Calculated properties

compound	symmetry	system	theory	remark	result
amorphous O₆₀Sn₂₀Zn₂₀	-	oxygen-site fluorine, avg. over sites	HSE06	this method failed its lab check; a learned potential made the glass; only 1 of 6 sites gave a value	(+/-) level relative to the valence band maximum 3.08 eV; (+/-) level's depth below the conduction band minimum -0.64 eV
Cd2Si2AsP3	C2	As vacancy	r²SCAN with HSE06 band edges	-	(3+/2+) level relative to the valence band maximum 0.18 eV; (3+/2+) level's depth below the conduction band minimum 1.73 eV; (2+/+) level relative to the valence band maximum 0.22 eV; (2+/+) level's depth below the conduction band minimum 1.69 eV; (+/0) level relative to the valence band maximum 0.68 eV; (+/0) level's depth below the conduction band minimum 1.23 eV